First-principles data

rhombohedral Ag$_{3}$MoO$_{3}$F$_{3}$ (R3), n-type conduction | r2SCAN + SOC | highest power factor normalised by the relaxation time at 300 K 12 ×10¹⁰ W/(m K² s) | highest power factor normalised by the relaxation time at 600 K 22 ×10¹⁰ W/(m K² s) | highest power factor normalised by the relaxation time at 900 K 29 ×10¹⁰ W/(m K² s)